Simulation summary

Calculations on hole carriers in O6ScY3 [R-3, #148] with HSE06 with spin–orbit coupling (remark: The holes are so heavy that they may hop rather than move in bands, which the calculation assumes) yield a Seebeck coefficient (1e+18 cm⁻³ doping, 600 K) of 840 μV/K, a Seebeck coefficient (1e+19 cm⁻³ doping, 600 K) of 642 μV/K, a Seebeck coefficient (1e+20 cm⁻³ doping, 600 K) of 443 μV/K and a Seebeck coefficient (1e+21 cm⁻³ doping, 600 K) of 246 μV/K.
Calculations on n-type conduction in FOY [P2_1/c, #14] with HSE06 with spin–orbit coupling yield a Seebeck coefficient (1e+18 cm⁻³ doping, 600 K) of -503 μV/K, a Seebeck coefficient (1e+19 cm⁻³ doping, 600 K) of -308 μV/K, a Seebeck coefficient (1e+20 cm⁻³ doping, 600 K) of -133 μV/K and a Seebeck coefficient (1e+21 cm⁻³ doping, 600 K) of -53 μV/K.
Calculations on n-type conduction in AlO4V [P6_3mc, #186] with r2SCAN with spin–orbit coupling yield a Seebeck coefficient (1e+18 cm⁻³ doping, 600 K) of -794 μV/K, a Seebeck coefficient (1e+19 cm⁻³ doping, 600 K) of -595 μV/K, a Seebeck coefficient (1e+20 cm⁻³ doping, 600 K) of -397 μV/K and a Seebeck coefficient (1e+21 cm⁻³ doping, 600 K) of -200 μV/K.
Calculations on n-type conduction in Cu3NbO4 [I-42m, #121] with r2SCAN with spin–orbit coupling (remark: The undoped crystal's own electrons and holes change the coefficient by 10 μV/K or more up to 10¹⁹ per cm³ at 300 K, up to 10²⁰ at 600 K and up to 10²⁰ at 900 K, and the second set's often at heavier doping and lower temperature too. Those values hang on the overlap, and on giving electrons and holes the same relaxation time. r2SCAN can close a real gap. HSE06 gives these bands a gap of 1.35 eV) yield a Seebeck coefficient (1e+18 cm⁻³ doping, 600 K) of -71 μV/K, a Seebeck coefficient (1e+19 cm⁻³ doping, 600 K) of -72 μV/K and a Seebeck coefficient (1e+20 cm⁻³ doping, 600 K) of -78 μV/K.
Calculations on hole carriers in AgBiYb [P6_3mc, #186] with r2SCAN with spin–orbit coupling (remark: The undoped crystal's own electrons and holes change the coefficient by 10 μV/K or more up to 10²¹ per cm³ at 300 K, up to 10²¹ at 600 K and up to 10²¹ at 900 K, and the second set's often at heavier doping and lower temperature too. Those values, of which some even have their sign reversed, hang on the overlap, and on giving electrons and holes the same relaxation time. r2SCAN can close a real gap) yield a Seebeck coefficient (1e+18 cm⁻³ doping, 600 K) of -77 μV/K, a Seebeck coefficient (1e+19 cm⁻³ doping, 600 K) of -77 μV/K, a Seebeck coefficient (1e+20 cm⁻³ doping, 600 K) of -78 μV/K and a Seebeck coefficient (1e+21 cm⁻³ doping, 600 K) of -84 μV/K.
Calculations on hole carriers in FeSi-type RuSi with HSE06 with spin–orbit coupling yield a Seebeck coefficient (1e+18 cm⁻³ doping, 600 K) of 175 μV/K, a Seebeck coefficient (1e+19 cm⁻³ doping, 600 K) of 484 μV/K, a Seebeck coefficient (1e+20 cm⁻³ doping, 600 K) of 329 μV/K and a Seebeck coefficient (1e+21 cm⁻³ doping, 600 K) of 152 μV/K.
Calculations on holes in WMo2Te4Se2 [P3m1] with r2SCAN with spin–orbit coupling (remark: The undoped crystal's own electrons and holes change the coefficient by 10 μV/K or more up to 10¹⁹ per cm³ at 600 K and up to 10²⁰ at 900 K, and the second set's often at heavier doping and lower temperature too. Those values, of which some even have their sign reversed, hang on the gap, and on giving electrons and holes the same relaxation time. r2SCAN usually makes a gap too narrow. HSE06 gives these bands a gap of 0.71 eV) yield a Seebeck coefficient (1e+19 cm⁻³ doping, 600 K) of 405 μV/K, a Seebeck coefficient (1e+20 cm⁻³ doping, 600 K) of 238 μV/K and a Seebeck coefficient (1e+21 cm⁻³ doping, 600 K) of 109 μV/K.
Calculations on n-type conduction in BiNa3O3 [I-43m, #217] with r2SCAN with spin–orbit coupling (remark: The electrons are so heavy that they may hop rather than move in bands, which the calculation assumes) yield a Seebeck coefficient (1e+18 cm⁻³ doping, 600 K) of -751 μV/K, a Seebeck coefficient (1e+19 cm⁻³ doping, 600 K) of -552 μV/K, a Seebeck coefficient (1e+20 cm⁻³ doping, 600 K) of -353 μV/K and a Seebeck coefficient (1e+21 cm⁻³ doping, 600 K) of -145 μV/K.
Calculations on hole carriers in C11b MoSi2 with HSE06 with spin–orbit coupling yield a Seebeck coefficient (1e+18 cm⁻³ doping, 600 K) of 4 μV/K, a Seebeck coefficient (1e+19 cm⁻³ doping, 600 K) of 4 μV/K, a Seebeck coefficient (1e+20 cm⁻³ doping, 600 K) of 4 μV/K and a Seebeck coefficient (1e+21 cm⁻³ doping, 600 K) of 7 μV/K.
With HSE06 with spin–orbit coupling, we obtain for electrons in Rb3(CO3)F [R-3c] a Seebeck coefficient (1e+18 cm⁻³ doping, 600 K) of -498 μV/K, a Seebeck coefficient (1e+19 cm⁻³ doping, 600 K) of -302 μV/K and a Seebeck coefficient (1e+20 cm⁻³ doping, 600 K) of -127 μV/K.
Calculations on hole carriers in BeN4Si2Zn [I-4, #82] with r2SCAN with spin–orbit coupling yield a Seebeck coefficient (1e+18 cm⁻³ doping, 600 K) of 830 μV/K, a Seebeck coefficient (1e+19 cm⁻³ doping, 600 K) of 632 μV/K, a Seebeck coefficient (1e+20 cm⁻³ doping, 600 K) of 435 μV/K and a Seebeck coefficient (1e+21 cm⁻³ doping, 600 K) of 250 μV/K.
With r2SCAN with spin–orbit coupling, we obtain for n-type conduction in wurtzite BeS a Seebeck coefficient (1e+18 cm⁻³ doping, 600 K) of -536 μV/K, a Seebeck coefficient (1e+19 cm⁻³ doping, 600 K) of -340 μV/K, a Seebeck coefficient (1e+20 cm⁻³ doping, 600 K) of -160 μV/K and a Seebeck coefficient (1e+21 cm⁻³ doping, 600 K) of -105 μV/K.
Calculations on hole carriers in As5La3Ti [P6_3/mcm, #193] with HSE06 with spin–orbit coupling yield a Seebeck coefficient (1e+18 cm⁻³ doping, 600 K) of 18 μV/K, a Seebeck coefficient (1e+19 cm⁻³ doping, 600 K) of 18 μV/K, a Seebeck coefficient (1e+20 cm⁻³ doping, 600 K) of 18 μV/K and a Seebeck coefficient (1e+21 cm⁻³ doping, 600 K) of 13 μV/K.
With HSE06 with spin–orbit coupling, we obtain for electrons in Cu2CdSiS4 [I-42m] a Seebeck coefficient (1e+18 cm⁻³ doping, 600 K) of -396 μV/K, a Seebeck coefficient (1e+19 cm⁻³ doping, 600 K) of -207 μV/K and a Seebeck coefficient (1e+20 cm⁻³ doping, 600 K) of -70 μV/K.
With r2SCAN with spin–orbit coupling, we obtain for holes in α-PbO2-type GeO2 [Pbcn] a Seebeck coefficient (1e+18 cm⁻³ doping, 600 K) of 833 μV/K, a Seebeck coefficient (1e+19 cm⁻³ doping, 600 K) of 635 μV/K, a Seebeck coefficient (1e+20 cm⁻³ doping, 600 K) of 438 μV/K and a Seebeck coefficient (1e+21 cm⁻³ doping, 600 K) of 254 μV/K.
Calculations on electrons in BiAl2Se4 [P4/nnc] with r2SCAN with spin–orbit coupling yield a Seebeck coefficient (1e+18 cm⁻³ doping, 600 K) of -698 μV/K, a Seebeck coefficient (1e+19 cm⁻³ doping, 600 K) of -500 μV/K, a Seebeck coefficient (1e+20 cm⁻³ doping, 600 K) of -300 μV/K and a Seebeck coefficient (1e+21 cm⁻³ doping, 600 K) of -89 μV/K.
With r2SCAN with spin–orbit coupling, we obtain for hole carriers in AsGaO6Zn2 [C2/c, #15] a Seebeck coefficient (1e+18 cm⁻³ doping, 600 K) of 846 μV/K, a Seebeck coefficient (1e+19 cm⁻³ doping, 600 K) of 648 μV/K, a Seebeck coefficient (1e+20 cm⁻³ doping, 600 K) of 450 μV/K and a Seebeck coefficient (1e+21 cm⁻³ doping, 600 K) of 253 μV/K.
Calculations on n-type conduction in Sb2SeTe2 [R3m, #160] with r2SCAN with spin–orbit coupling (remark: The undoped crystal's own electrons and holes change the coefficient by 10 μV/K or more up to 10¹⁸ per cm³ at 300 K, up to 10¹⁹ at 600 K and up to 10²⁰ at 900 K, and the second set's often at heavier doping and lower temperature too. Those values, of which some even have their sign reversed, hang on the gap, and on giving electrons and holes the same relaxation time. r2SCAN usually makes a gap too narrow. HSE06 gives these bands a gap of 0.28 eV) yield a Seebeck coefficient (1e+19 cm⁻³ doping, 600 K) of -212 μV/K, a Seebeck coefficient (1e+20 cm⁻³ doping, 600 K) of -148 μV/K and a Seebeck coefficient (1e+21 cm⁻³ doping, 600 K) of -87 μV/K.
Calculations on holes in ferroelectric LiNbO3 [R3c] with r2SCAN with spin–orbit coupling yield a Seebeck coefficient (1e+18 cm⁻³ doping, 600 K) of 878 μV/K, a Seebeck coefficient (1e+19 cm⁻³ doping, 600 K) of 679 μV/K, a Seebeck coefficient (1e+20 cm⁻³ doping, 600 K) of 481 μV/K and a Seebeck coefficient (1e+21 cm⁻³ doping, 600 K) of 286 μV/K.
Calculations on hole carriers in GaO3Sc [C2/c, #15] with r2SCAN with spin–orbit coupling yield a Seebeck coefficient (1e+18 cm⁻³ doping, 600 K) of 726 μV/K, a Seebeck coefficient (1e+19 cm⁻³ doping, 600 K) of 528 μV/K, a Seebeck coefficient (1e+20 cm⁻³ doping, 600 K) of 331 μV/K and a Seebeck coefficient (1e+21 cm⁻³ doping, 600 K) of 140 μV/K.
Calculations on electrons in ScSeS [P-1] with HSE06 with spin–orbit coupling yield a Seebeck coefficient (1e+18 cm⁻³ doping, 600 K) of -708 μV/K, a Seebeck coefficient (1e+19 cm⁻³ doping, 600 K) of -510 μV/K, a Seebeck coefficient (1e+20 cm⁻³ doping, 600 K) of -312 μV/K and a Seebeck coefficient (1e+21 cm⁻³ doping, 600 K) of -110 μV/K.
Calculations on hole carriers in NbP2S8 [Cmce, #64] with HSE06 with spin–orbit coupling (remark: The holes are so heavy that they may hop rather than move in bands, which the calculation assumes) yield a Seebeck coefficient (1e+18 cm⁻³ doping, 600 K) of 712 μV/K, a Seebeck coefficient (1e+19 cm⁻³ doping, 600 K) of 513 μV/K, a Seebeck coefficient (1e+20 cm⁻³ doping, 600 K) of 313 μV/K and a Seebeck coefficient (1e+21 cm⁻³ doping, 600 K) of 91 μV/K.
With r2SCAN with spin–orbit coupling, we obtain for n-type conduction in Bi2Pb2Se5 [P-3m1, #164] (remark: The undoped crystal's own electrons and holes change the coefficient by 10 μV/K or more up to 10¹⁹ per cm³ at 600 K and up to 10¹⁹ at 900 K, and the second set's often at heavier doping and lower temperature too. Those values, of which some even have their sign reversed, hang on the gap, and on giving electrons and holes the same relaxation time. r2SCAN usually makes a gap too narrow. HSE06 gives these bands a gap of 0.30 eV) a Seebeck coefficient (1e+19 cm⁻³ doping, 600 K) of -168 μV/K and a Seebeck coefficient (1e+20 cm⁻³ doping, 600 K) of -84 μV/K.
Calculations on n-type conduction in O3SnTi [P2_1/m, #11] with r2SCAN with spin–orbit coupling yield a Seebeck coefficient (1e+18 cm⁻³ doping, 600 K) of -786 μV/K, a Seebeck coefficient (1e+19 cm⁻³ doping, 600 K) of -587 μV/K, a Seebeck coefficient (1e+20 cm⁻³ doping, 600 K) of -390 μV/K and a Seebeck coefficient (1e+21 cm⁻³ doping, 600 K) of -201 μV/K.
With HSE06 with spin–orbit coupling, we obtain for n-type conduction in HfS2 [P2_1/m, #11] a Seebeck coefficient (1e+18 cm⁻³ doping, 600 K) of -526 μV/K, a Seebeck coefficient (1e+19 cm⁻³ doping, 600 K) of -330 μV/K, a Seebeck coefficient (1e+20 cm⁻³ doping, 600 K) of -160 μV/K and a Seebeck coefficient (1e+21 cm⁻³ doping, 600 K) of -89 μV/K.
With r2SCAN with spin–orbit coupling, we obtain for n-type conduction in Ag2CdS2Se2Sn [Fmm2, #42] (remark: The undoped crystal's own electrons and holes change the coefficient by 10 μV/K or more up to 10¹⁸ per cm³ at 600 K and up to 10¹⁹ at 900 K, and the second set's often at heavier doping and lower temperature too. Those values hang on the gap, and on giving electrons and holes the same relaxation time. r2SCAN usually makes a gap too narrow. HSE06 gives these bands a gap of 0.91 eV) a Seebeck coefficient (1e+18 cm⁻³ doping, 600 K) of -238 μV/K, a Seebeck coefficient (1e+19 cm⁻³ doping, 600 K) of -129 μV/K and a Seebeck coefficient (1e+20 cm⁻³ doping, 600 K) of -48 μV/K.
Calculations on hole carriers in FO3PSn [P2_1/c, #14] with r2SCAN with spin–orbit coupling yield a Seebeck coefficient (1e+18 cm⁻³ doping, 600 K) of 670 μV/K, a Seebeck coefficient (1e+19 cm⁻³ doping, 600 K) of 472 μV/K, a Seebeck coefficient (1e+20 cm⁻³ doping, 600 K) of 279 μV/K and a Seebeck coefficient (1e+21 cm⁻³ doping, 600 K) of 114 μV/K.
Calculations on holes in TlSmSe2 [R-3m] with r2SCAN with spin–orbit coupling yield a Seebeck coefficient (1e+18 cm⁻³ doping, 600 K) of 426 μV/K, a Seebeck coefficient (1e+19 cm⁻³ doping, 600 K) of 235 μV/K and a Seebeck coefficient (1e+20 cm⁻³ doping, 600 K) of 88 μV/K.
Calculations on holes in AgBi3O2(PO4)2 [P1] with r2SCAN with spin–orbit coupling yield a Seebeck coefficient (1e+18 cm⁻³ doping, 600 K) of 745 μV/K, a Seebeck coefficient (1e+19 cm⁻³ doping, 600 K) of 547 μV/K, a Seebeck coefficient (1e+20 cm⁻³ doping, 600 K) of 349 μV/K and a Seebeck coefficient (1e+21 cm⁻³ doping, 600 K) of 152 μV/K.
With r2SCAN with spin–orbit coupling, we obtain for n-type conduction in Li4NbO12Ta3 [R3, #146] a Seebeck coefficient (1e+18 cm⁻³ doping, 600 K) of -778 μV/K, a Seebeck coefficient (1e+19 cm⁻³ doping, 600 K) of -580 μV/K, a Seebeck coefficient (1e+20 cm⁻³ doping, 600 K) of -382 μV/K and a Seebeck coefficient (1e+21 cm⁻³ doping, 600 K) of -185 μV/K.
Calculations on n-type conduction in C9H6O7Sr [P-1, #2] with r2SCAN with spin–orbit coupling (remark: The electrons are so heavy that they may hop rather than move in bands, which the calculation assumes) yield a Seebeck coefficient (1e+18 cm⁻³ doping, 600 K) of -716 μV/K, a Seebeck coefficient (1e+19 cm⁻³ doping, 600 K) of -518 μV/K, a Seebeck coefficient (1e+20 cm⁻³ doping, 600 K) of -318 μV/K and a Seebeck coefficient (1e+21 cm⁻³ doping, 600 K) of -106 μV/K.
Calculations on holes in alpha'-Sr2SiO4 [Pnma] with HSE06 with spin–orbit coupling yield a Seebeck coefficient (1e+18 cm⁻³ doping, 600 K) of 772 μV/K, a Seebeck coefficient (1e+19 cm⁻³ doping, 600 K) of 574 μV/K, a Seebeck coefficient (1e+20 cm⁻³ doping, 600 K) of 378 μV/K and a Seebeck coefficient (1e+21 cm⁻³ doping, 600 K) of 192 μV/K.